- Ba4 O19 Re6 (I23, no. 197): a learned potential, at 300 K with vibrations, on a structure that the potential relaxed and DFT didn't volume at 300 K with vibrations by a learned potential 14.20 Å³ per atom
- Ac3 Pu1 Rb3 S8 (R3̄m, no. 166): r2SCAN+rVV10 energy above hull 47 meV/atom, cohesive energy 4.90 eV/atom, density 4.75 g/cm³, formation energy with spin-orbit coupling -2.084 eV/atom
- D019 YAl3 (P63/mmc): r2SCAN absorption of a small sphere in water (400 to 700 nm) 9.5 μm²/μm³, absorption of a small sphere in water (700 to 1350 nm) 4.3 μm²/μm³
- LiNi2P2 (I4/mmm): r2SCAN resistivity at 300 K (a) 22 μΩ cm, resistivity at 300 K (c) 19 μΩ cm
- (1 0 1) ordered In₀.₇₅Ga₀.₂₅Sb surface (I4̄2m, no. 121), top layer a half-occupied layer of In, then Sb: r2SCAN+rVV10 tensile surface stress averaged over directions 1.7 N/m
- TiCoRhIr (Pmmm): r2SCAN with spin–orbit coupling magnetic anisotropy constant 5.52 MJ/m³, magnetic anisotropy energy 1.9 meV per magnetic atom
- Ba1 Br4 K1 Li1 (P2₁/m, no. 11): r2SCAN+rVV10 hole mass (along b) 0.44 m_e, hole mass (at 9° from a) 11 m_e, hole mass (at 9° from the normal to the ab plane) 14 m_e
- Br1 Cl1 Eu1 (Pnma, no. 62): r2SCAN+rVV10 nearest neighbours (Eu–Cl) 2.92 Å, nearest neighbours (Eu–Br) 3.23 Å
- La24 O48 Sc1 Ti7 (Cm, no. 8): HSE06 theoretical band gap 1.27 eV
- ordered Cd₀.₈Hg₀.₂Se₀.₄Te₀.₆ (R3m, no. 160): r2SCAN lowest optical phonon at the zone centre (negative if imaginary) 17.69 cm⁻¹, mean lattice thermal conductivity at 300 K 1.652 W/(m K), lattice thermal conductivity across the c axis at 300 K 1.859 W/(m K), mean lattice thermal conductivity at 300 K with a single isotope of each element 1.665 W/(m K)
- Ag5 Al1 Mg4 (P4/mmm, no. 123): r2SCAN permittivity at 633 nm (ε1) -12, permittivity at 633 nm (ε2) 26
- gamma-indium(III) selenide, neutral V(Se), 6a position, fractional coordinates 0.07, 0.35, 0.15, selenium-rich environment: r2SCAN+rVV10 formation energy 1.49 eV
- selenium monosulfide (SeS) (P1, no. 1): HSE06+D3 lowest optical phonon at the zone centre (negative if imaginary) 51.24 cm⁻¹
- Ca11 Ge17 O48 Pt2 (P1, no. 1): HSE06 theoretical band gap with spin-orbit coupling 3.41 eV, density 5.16 g/cm³, energy above competing phases 31 meV/atom
- LiFeSe4O10 (Pnc2): r2SCAN+U distance to the next valence band of its spin 0.06 eV
- Ba1 Br1 Se1 (Immm, no. 71): PBEsol+D3(BJ) (remark: doubtful: it includes the strain energy of another functional's geometry) formation energy -1.93 eV per atom
- lithium orthothioborate (Li₃BS₃) (Pnma, no. 62), Ce(Li), 8d: 0.17, 0.51, 0.6: r2SCAN with HSE06 band edges zero phonon line (hole capture at charge +1) 2.29 eV, relaxation energy (hole capture at charge +1) 1.15 eV, mean phonon energy (hole capture at charge +1) 44 meV, classical barrier to nonradiative capture (hole capture at charge +1) 0.28 eV, emission peak if radiative (hole capture at charge +1) 1.13 eV, emission width at 300 K (hole capture at charge +1) 0.64 eV
- Ge4 Ir3 La2 Mn1 (P4̄m2, no. 115): r2SCAN formation energy -0.79 eV per atom
- Ga1 Rh2 Zn2 (P4/mbm, no. 127): r2SCAN formation energy -0.47 eV per atom
- K1 O12 P3 Sn2 (R3̄, no. 148), calculated at 600 K: r2SCAN median free path (heat carriers) 7.0 nm, median speed (heat carriers) 2.9 km/s, median lifetime (heat carriers) 2.4 ps
- Ba1 Rh1 Sb1 (P2₁3, no. 198): r2SCAN+rVV10 colour CIELAB (L*) 76, colour CIELAB (a*) 0.00, colour CIELAB (b*) 1, colour CIELAB (C*) 1
- Ru1 V2 (Cmcm, no. 63): r2SCAN states at the Fermi level per eV per atom of its element (V 3d) 0.64, states at the Fermi level per eV per atom of its element (Ru 4d) 0.27
- Cu2 Na2 O6 Te1 (C2/m, no. 12): r2SCAN gap slope with pressure 2.6 meV/GPa, theoretical gap slope with log volume -0.18 eV, theoretical least direct gap slope with log volume 0.56 eV, log moment slope with log volume -0.02, hydrostatic bulk modulus 68.9 GPa
- Co3 Ni7 (C2/m, no. 12): r2SCAN, Reuss's bound at 300 K Reuss bulk modulus at 300 K by r2SCAN 205.4 GPa